Q: What does r²SCAN give for Ca2Mg3Au9 (C222)?
A: The energy above hull (E_hull) is 0.0 meV per atom, the cohesive energy (E_coh) is 3.49 eV per atom, the DOS at the Fermi level is 0.25 per eV per atom, the γ_bare is 8.1 mJ/(mol K²), the D_calc is 11.74 g/cm3 and the formation energy with SOC is -0.633 eV per atom.

Task: estimate the r²SCAN result for titanium rhodium germanide (Ti2Rh3Ge) (Cmmm).
Answer: energy above hull (E_hull) 97 meV per atom, cohesive energy (E_coh) 5.67 eV per atom, DOS at the Fermi level 0.84 per eV per atom, γ_bare 11.94 mJ/(mol K²) and D_calc 9.16 g/cm3